First-principles data

formula	symmetry	system	functional	share of the lattice thermal conductivity that is tunnelling between modes at 300 K by the Boltzmann equation in r2SCAN, with one element's mass changed [%]	share of the heat-carrying phonons' scattering that is by four-phonon collisions at 300 K by the Boltzmann equation in r2SCAN, with one element's mass changed [%]	free path beyond which half of the heat is carried at 300 K by the Boltzmann equation in r2SCAN, with one element's mass changed [nm]	lattice thermal conductivity along a at 300 K by the Boltzmann equation in r2SCAN, with one element's mass changed [W/(m K)]	lattice thermal conductivity along b at 300 K by the Boltzmann equation in r2SCAN, with one element's mass changed [W/(m K)]	lattice thermal conductivity along c at 300 K by the Boltzmann equation in r2SCAN, with one element's mass changed [W/(m K)]
Sc6TeO12	R-3	temperature: 300, mass of: Te, mass: 183.8	Boltzmann equation in r²SCAN, with Te's mass set to 183.8	9.00	12.0	61.4	6.97	6.97	8.80
Ca2GeO4	#74	temperature: 300, mass of: Ca, mass: 24.3	Boltzmann equation in r²SCAN, with Ca's mass set to 24.3	8.80	3.2	46.4	10.11	7.59	7.33
TmGaO3	#185	temperature: 300, grain: 20, mass of: Tm, mass: 88.9	Boltzmann equation in r²SCAN, with Tm's mass set to 88.9	5.31	3.1	129.3	13.79	13.79	19.52
LaLu3S6	#11	temperature: 300, mass of: Lu, mass: 138.9	Boltzmann equation in r²SCAN, with Lu's mass set to 138.9	5.89	4.3	37.0	2.57	4.54	3.52
WTe3O12	#2	temperature: 300, mass of: W, mass: 127.6	Boltzmann equation in r²SCAN+rVV10, with W's mass set to 127.6	1.00	3.0	66.2	34.90	41.58	35.29
chalcopyrite ZnSiP2	#122	temperature: 300, mass of: Si, mass: 65.4	Boltzmann equation in r²SCAN, with Si's mass set to 65.4	0.43	7.0	550.9	38.82	38.82	39.43
3R-AgScO2	-	temperature: 300, mass of: Ag, mass: 63.5	Boltzmann equation in r²SCAN, with Ag's mass set to 63.5	0.87	16.4	50.3	21.25	21.25	32.06
Ca4SeS3	#221	temperature: 300, grain: 20, mass of: Se, mass: 32.1	Boltzmann equation in r²SCAN, with Se's mass set to 32.1	2.20	14.1	40.8	17.39	17.39	17.39